First-principles data

r2SCAN gives caesium hexachloroosmate (Cs₂OsCl₆) (Fm-3m, No. 225) a lattice parameter a of 10.28 angstrom, a density of 4.087 g/cm^3, an average nearest-neighbor distance of 2.635 angstrom and a minimum interatomic distance of 2.347 angstrom. Measurements on it find a = 10.21 Å and a density of 4.24 g/cm³ (cubic). r2SCAN predicts that the barium gold arsenide Ba₂AuAs (R-3m, No. 166) has an electron effective mass m* of 0.31 m₀. r2SCAN gives the Zn-Ga-Sn compound ZnGa₄Sn (P6/mmm, No. 191) a volume of 20 Å3/atom. r2SCAN predicts that the strontium thulium sulfide SrTm₂S₄ (Pnma, No. 62) has an electron DOS mass m_de of 0.57 m₀, an effective conduction band density of states (300 K) of 1.1e+19 cm^-3, an energy separation to the next conduction band of 0.31 eV, a hole eff. mass of 0.94 m₀, a valence-band density-of-states effective mass of 1.4 m₀ and a N_V (300 K) of 4.1e+19 cm^-3. r2SCAN predicts that the neodymium rhodium silicide Nd₂RhSi₃ (P6/mmm, No. 191) has a volume-normalised absorption cross-section of a small spherical particle in water over 400–700 nm of 15 μm²/μm³ and a volume-normalised absorption cross-section of a small spherical particle in water over 700–1350 nm of 6.5 μm²/μm³. r2SCAN+rVV10 gives a (110) slab of Mn-Au-Zn compound MnAu₂Zn (Fm-3m, No. 225) (6.6 Å thick film) a WF of 4.6 eV. r2SCAN gives KZn4SbO7 (P63mc) (at 600 K) a lattice thermal conductivity of 2.4 W m⁻¹ K⁻¹, an isotopically pure lattice thermal conductivity of 2.4 W m⁻¹ K⁻¹, a lattice contribution to the thermal conductivity with 100 nm grains of 2.0 W m⁻¹ K⁻¹, a lattice component of thermal diffusivity of 0.76 mm²/s, an isochoric heat capacity per unit volume of 3.11 MJ/(m³ K) and a heat-capacity-weighted phonon–phonon linewidth in per cent of frequency of 5.7. r2SCAN gives the lanthanum copper zinc phosphide La₃Cu₂Zn₂P₄ (P-3m1, No. 164) a ρλ along the worst axis of 35.2 ×10⁻¹⁶ Ω m². r2SCAN+rVV10 predicts that the sodium lithium indium iodide Na₂LiInI₄ (Cmcm, No. 63) has a first-neighbor distance r(Li–I) of 2.71 angstrom, a first-neighbor distance r(Na–I) of 3.12 angstrom and a first-neighbor distance r(In–I) of 3.51 angstrom. r2SCAN predicts that MgAu3Zn (P21/m) has an EFG tensor eigenvalue V_zz for Mg of 0.31 ×10²¹ V/m², an asymmetry parameter η of the Mg EFG tensor of 0.16, an absolute value of the nuclear quadrupole coupling constant of magnesium of 1.47 MHz, a Mg NQR frequency ν_NQR (highest line) of 0.439 MHz, an EFG tensor eigenvalue V_zz for Zn of 1.11 ×10²¹ V/m² and an asymmetry parameter η of the Zn EFG tensor of 0.30. HSE06 gives the complex formed by O-site F and Zn-site Ag in zinc oxide (ZnO) (remark: shallow levels aren't counted) a highest stable charge state q_max of 1 e and a minimum stable charge of 0 e. r2SCAN+U gives SrLaNiRuO6 (Pc) an rms displacement of Sr along the a axis at 298 K of 0.080 angstrom, a u_rms(Sr) along b at 298 K of 0.083 angstrom, a r.m.s. amplitude of thermal vibration of Sr along the c-axis at T = 298 K of 0.078 angstrom, an rms displacement of La along the a axis at 298 K of 0.076 angstrom, a u_rms(La) along b at 298 K of 0.079 angstrom and a r.m.s. amplitude of thermal vibration of La along the c-axis at T = 298 K of 0.074 angstrom. r2SCAN predicts that the Ta-Ru-Rh compound Ta₆Ru₅Rh (C2/m, No. 12) (remark: metallic, and in good metals electrons carry most of the heat) has a bulk/shear modulus ratio of 2.76, a P-wave velocity V_P of 5.15 km s⁻¹, a transverse sound velocity of 2.55 km s⁻¹, an average elastic wave velocity v_m of 2.86 km s⁻¹, a Debye temperature θ_D of 339 K and a minimum lattice thermal conductivity of 0.91 W m⁻¹ K⁻¹. r2SCAN gives Al₄SiO₈ (C2/m, No. 12) a density of 3.55 g/cm^3, a ΔE vs. competing phases of 61 meV per atom and an atomization energy per atom of 6.40 eV per atom. In the lab, Al4SiO8 (mullite, Pbam) shows a density of 3.096 g/cm³ (single crystal, 298 K). r2SCAN gives the Au-Al compound Au₅Al (C2/m, No. 12) a volume of 17 Å3/atom. r2SCAN predicts that the (103) surface of YPt5Al2 (I4/mmm) (ending in Pt over Al and, on the other side, ending in Pt over Pt and Al) has a surface energy averaged over both terminations of 1.95 J m⁻² and a mean tensile surface stress averaged over in-plane directions of 1.8 N/m. HSE06 predicts that an interstitial H atom in hafnium trisulfide (HfS₃) (Cmcm, No. 63) has a (+1/-1) level relative to the valence band maximum of 1.04 eV and a (+1/-1) level's depth below the conduction band minimum of 0.75 eV. r2SCAN+U predicts that quadruple perovskite CaCu₃Fe₄O₁₂ (Im-3, No. 204) has a mean Ca Bader volume of 11.0 Å3, a mean Cu Bader volume of 8.9 Å3, a mean Fe Bader volume of 7.1 Å3 and a mean O Bader volume of 11.0 Å3. r2SCAN+rVV10 with HSE06 band edges gives hexagonal Zr₅Al₃C(10-10) on top of cubic zinc gallate (110) (remark: this method failed a lab check: a barrier's change between two metals on one substrate) an n-type barrier height of 0.206 eV and a p-type barrier height of 4.21 eV. SevenNet-l3i5+D3(BJ) (machine-learned potential) gives Sc4Se3SCl4 (Fmm2) a volume of 24 Å3/atom. PBEsol predicts that the zirconium vanadium carbide ZrV₃C₄ (Pm-3m, No. 221) (at the lattice parameters of TaV₃C₄) has a lowest zone-centre optic mode frequency (negative when imaginary) of 197.4 cm^-1. HSE06 predicts that lithium borocarbide (LiBC) (I4/mcm, No. 140) has a calculated minimum vertical gap between the valence and conduction bands of 1.83 eV, a density of 1.87 g/cm^3 and a ΔE vs. competing phases of 329 meV per atom. PBEsol gives the yttrium rhodium arsenide YRh₂As₂ (P4/nmm, No. 129) a volume of 17 Å3/atom. r2SCAN predicts that Ag₈Hg₄NiGe₃O₁₆ (P1, No. 1) has a volume of 14 Å3/atom. r2SCAN gives the (101) surface of Ni2B (I4/mcm) (ending in Ni over B) a WF of 4.9 eV. r2SCAN gives Ba3In2MoO9 (Immm) an elastic constant C11 of 243 GPa, an elastic constant C12 of 88.4 GPa, an elastic constant C13 of 90.3 GPa, an elastic constant C22 of 241 GPa, an elastic constant C23 of 87.6 GPa and an elastic constant C33 of 242 GPa. r2SCAN+rVV10 and r2SCAN gives yttrium sesquichloride (Y₂Cl₃) (C2/m, No. 12) a Fröhlich coupling constant α for electrons of 1.48, an electron polaron binding energy of 40 meV, an electron polaron mass of 1.9 m₀ and an average LO phonon energy of 26 meV. PBEsol+D3 gives Li2SrO2 (P-3m1) a volume of 12 Å3/atom. r2SCAN with HSE06 band edges predicts that O-site F in Ba₃Te₂O₉ (P6₃/mmc, No. 194) (Wyck. 12k, x/a = 0.16, y/b = 0.33, z/c = 0.09) has a zero-phonon line energy E_ZPL for capture of a hole by the defect with charge -1 of 2.44 eV, a d_FC (hole capture, initial charge state -1) of 1.26 eV, a ⟨ħω⟩ (h⁺ capture, initial q = -1) of 38 meV, a lower bound on the HR factor for hole capture at charge -1 of 32.9, a crossing-point barrier for nonradiative multiphonon hole capture by the center in charge state -1 of 0.27 eV and an emission peak energy for radiative hole capture in charge state -1 of 1.18 eV. PET-MAD-S 1.6 (machine-learned potential) predicts that ZrV4W (F-43m) has a lowest zone-centre optic mode frequency (negative when imaginary) of 144.7 cm^-1. r2SCAN+rVV10 predicts that the strontium platinum antimonide Sr₃Pt₂Sb₃ (Cmcm, No. 63) has a formation energy per atom of -1.1 eV per atom. SOGGA predicts that the cesium gadolinium selenide CsGdSe₂ (P6₃/mmc, No. 194) (at the lattice parameters of CsGdS₂) has a net spin moment of 1.8 Bohr magnetons per atom.